DFT results

phase II CsNO3 / DFT-r2SCAN / switching energy barrier ΔE (upper limit): 534 meV/atom / potential-well depth of the polar phase (upper limit): 154 meV/atom / upper limit of the intrinsic coercive field: 1107 MV/cm / total-energy difference E(nonpolar reference) − E(polar): 534 meV/atom
TeSe5 (No. 5) / r2SCAN+rVV10 / switching energy barrier ΔE (upper limit): 58.0 meV/atom / potential-well depth of the polar phase (upper limit): 58.0 meV/atom / upper limit of the intrinsic coercive field: 7.8 MV/cm / total-energy difference E(nonpolar reference) − E(polar): 58.0 meV/atom
β′-Gd2Mo3O12 / DFT-r2SCAN / switching energy barrier ΔE (upper limit): 62.8 meV/atom / potential-well depth of the polar phase (upper limit): 41.3 meV/atom / total-energy difference E(nonpolar reference) − E(polar): 41.3 meV/atom
SrBiO2(NO3) (No. 8) / DFT-r2SCAN / switching energy barrier ΔE (upper limit): 639 meV/atom / upper limit of the intrinsic coercive field: 267 MV/cm / total-energy difference E(nonpolar reference) − E(polar): 639 meV/atom
BaAl4O7 (No. 31) / DFT-r2SCAN / switching energy barrier ΔE (upper limit): 73.7 meV/atom / potential-well depth of the polar phase (upper limit): 34.7 meV/atom / upper limit of the intrinsic coercive field: 36.2 MV/cm / total-energy difference E(nonpolar reference) − E(polar): 34.7 meV/atom
Cu2HgSiS4 (Pmn21) / DFT-r2SCAN / switching energy barrier ΔE (upper limit): 238 meV/atom / potential-well depth of the polar phase (upper limit): 238 meV/atom / upper limit of the intrinsic coercive field: 42.7 MV/cm / total-energy difference E(nonpolar reference) − E(polar): 238 meV/atom
wurtz-stannite Li2CdGeS4 / DFT-r2SCAN / switching energy barrier ΔE (upper limit): 162 meV/atom / potential-well depth of the polar phase (upper limit): 162 meV/atom / total-energy difference E(nonpolar reference) − E(polar): 162 meV/atom